Within DFT-PBEsol, trigonal Cd3MnAs2I2 in #156 is found to have a unit cell volume (8 atoms) of 255.4 Å³.
Within PET-MAD-S 1.6 (machine-learned potential), Cd4HgTe5 in Imm2 is found to have a unit cell volume of 705.2 Å³ and a number of atoms in the cell of 20.
AlIn2GaS2Se4 in P1 was studied in DFT-r2SCAN, where its unit cell volume equals 265.7 Å³, its number of formula units Z equals 1 and its volume per atom equals 26.57 Å³.
rhombohedral Ga2SnO3 in #148 was studied in r2SCAN+rVV10, where its cell volume (hexagonal axes, 36 atoms) equals 613.1 Å³.